{"formula": "Cs2Na2ZrS3Se", "sg": "P1", "xc": "PBEsol", "unit cell volume [Å³]": 330.5, "number of atoms in the cell": 9, "volume per atom [Å³]": 36.72}
{"formula": "Ti4ZrN4", "sg": "I4/m", "xc": "PBEsol", "unit cell volume (18 atoms) [Å³]": 195.1}
{"formula": "Zr2SSe3", "sg": "P-1", "xc": "r²SCAN+rVV10", "unit-cell volume [Å³]": 308.6, "number of formula units Z": 2}
{"formula": "Nb3WMo2", "sg": "Cm", "xc": "PET-OMat-S (machine-learned potential)", "volume of the conventional unit cell (Z = 2) [Å³]": 204.0}
{"formula": "hcp Li", "sg": "P63/mmc", "xc": "LDA", "volume of the conventional unit cell (2 atoms) [Å³]": 37.11, "volume per atom [Å³]": 18.55}
{"formula": "SnGeO4", "sg": "C2/m", "xc": "rigid-ion Morse (force field)", "unit cell volume [Å³]": 317.3, "number of atoms in the cell": 24}
{"formula": "TaRu2Ge", "sg": "Fm-3m", "xc": "rev-vdW-DF2", "cell volume V [Å³]": 239.0, "number of atoms in the cell": 16}
{"formula": "LaCo2Ga5", "sg": "Immm", "xc": "HSE06", "conventional cell volume [Å³]": 268.5, "number of formula units Z": 2}
{"formula": "ZrNbFe4", "sg": "F-43m", "xc": "r2SCAN", "conventional cell volume (Z = 4) [Å³]": 343.0}
{"formula": "CoAsO4", "sg": "Cmcm", "xc": "r²SCAN+U", "volume of the unit cell [Å³]": 274.3, "number of formula units Z": 4, "volume per atom [Å³]": 11.43}
{"formula": "Mg4ZnS4Se", "sg": "P1", "xc": "PBEsol", "volume of the conventional unit cell (10 atoms) [Å³]": 225.1}
{"formula": "Ti2Cu3", "sg": "I4/mmm", "xc": "EAM (force field)", "unit cell volume (10 atoms) [Å³]": 142.2, "volume per atom [Å³]": 14.22}
{"formula": "In3GaP4", "sg": "P-43m", "xc": "PBE", "conventional cell volume [Å³]": 200.1, "number of formula units Z": 1, "volume per atom [Å³]": 25.02}
{"formula": "MgCdIn4Se8", "sg": "F-43m", "xc": "r2SCAN", "unit cell volume (56 atoms) [Å³]": 1478}
{"formula": "rock-salt TiN", "sg": "Fm-3m", "xc": "SCAN", "cell volume [Å³]": 75.96, "number of atoms in the cell": 8}
{"formula": "CaFeVO5", "sg": "Pbam", "xc": "r2SCAN", "cell volume V (32 atoms) [Å³]": 367.7, "volume per atom [Å³]": 11.49}
{"formula": "La3PO3", "sg": "C2/m", "xc": "r2SCAN", "volume of the unit cell [Å³]": 579.6, "number of formula units Z": 4}
{"formula": "Li3H2F", "sg": "Immm", "xc": "r²SCAN+rVV10", "unit-cell volume (Z = 2) [Å³]": 96.00}
{"formula": "K2PdH2", "sg": "Fdd2", "xc": "r2SCAN", "volume of the unit cell [Å³]": 924.0, "number of atoms in the cell": 40, "volume per atom [Å³]": 23.10}
{"formula": "Co3NiCu8", "sg": "P-3m1", "xc": "PBEsol", "unit cell volume (12 atoms) [Å³]": 131.7, "volume per atom [Å³]": 10.98}
{"formula": "ScPtP", "sg": "Pnma", "xc": "r2SCAN", "unit cell volume (Z = 4) [Å³]": 189.4, "volume per atom [Å³]": 15.78}
{"formula": "Mn2CoS2O4", "sg": "Cm", "xc": "r²SCAN+rVV10", "cell volume (18 atoms) [Å³]": 232.6}
{"formula": "Hf2Ni4ZnGa", "sg": "P-3m1", "xc": "r²SCAN+rVV10", "conventional cell volume [Å³]": 111.4, "number of atoms in the cell": 8, "volume per atom [Å³]": 13.93}
{"formula": "Cs2ThO3", "sg": "P63/mcm", "xc": "r²SCAN+rVV10", "unit cell volume [Å³]": 523.9, "number of formula units Z": 4}